Simulation summary

With r2SCAN+rVV10 with HSE06 band edges, we obtain for AgGaTe₂(101) with a Sb₂S₃(100) overlayer a valence offset (film less substrate) of -1.01 eV and a conduction offset (film less substrate) of -0.29 eV. With r2SCAN+rVV10 with HSE06 band edges, we obtain for InP(111)A with a WSe₂(0001) overlayer, lattice match 3 a valence offset (film less substrate) of -0.280 eV and a conduction offset (film less substrate) of -0.246 eV. Calculations on Cu₂ZnGeSe₄(001) with a CoAl₂O₄(100) overlayer with r2SCAN+rVV10 with HSE06 band edges yield a valence offset (film less substrate) of -1.69 eV and a conduction offset (film less substrate) of 2.60 eV. Calculations on P-4m2 HgCdTe2(001) [zincblende (100)] on P63mc CdS(10-10) with r2SCAN+rVV10 with HSE06 band edges yield a valence offset (film less substrate) of 0.93 eV and a conduction offset (film less substrate) of -0.83 eV.